First-principles data

Task: estimate the r2SCAN+rVV10 shifted to the HSE06 gap result for CsSe4TiY in P21/m, monoclinic.
Answer: calculated optical absorption onset relative to E_g 0.15 eV, direct-transition absorption onset at α = 10 × 10⁴ cm⁻¹ 2.83 eV, linear absorption coefficient (direct transitions, 589 nm) 0.00 per μm and ideal solar cell efficiency for a 0.5 μm thick absorber with direct absorption only 9.1 %

Q: What does r2SCAN+U+rVV10 give for Br2Ni5O12Te4 in C2/c, monoclinic?
A: The size of the spin moment per nickel atom with spin-orbit interaction included is 1.68 μ_B.

Task: estimate the DFT (PBEsol) result for N7Nb4Ta3 in P3m1, trigonal.
Answer: C33 824.6 GPa, C44 242.2 GPa and Poisson's ratio (Hill) 0.219

Task: estimate the DFT-LDA result for Sc6Ru4CuAu in I4/mmm.
Answer: calculated E_gap 0.00 eV

Task: estimate the r2SCAN+rVV10 result for C6H8AuN3 in C2/m, monoclinic.
Answer: mass density 2.94 g/cm³

Task: estimate the DFT (r2SCAN) result for CaRh4Si3 in P4/mmm.
Answer: Ca 3d PDOS at E_F (states/eV/Ca atom) 0.25, Rh 4d PDOS at E_F (states/eV/Rh atom) 0.32 and Si 3p PDOS at E_F (states/eV/Si atom) 0.24

Q: What does DFT (r2SCAN) give for AgIrS3Sn in Cmcm, orthorhombic?
A: The Ag 4d PDOS at E_F (states/eV/Ag atom) is 0.021, the Sn 5s PDOS at E_F (states/eV/Sn atom) is 0.012, the Sn 5p PDOS at E_F (states/eV/Sn atom) is 0.050, the Ir 5d PDOS at E_F (states/eV/Ir atom) is 0.10 and the S 3p PDOS at E_F (states/eV/S atom) is 0.049.

Task: estimate the DFT (r2SCAN) result for B4OsY in Pbam, orthorhombic.
Answer: mean net atomic charge of Y from Bader analysis 1.81 e, mean net atomic charge of Os from Bader analysis -0.09 e and mean net atomic charge of B from Bader analysis -0.43 e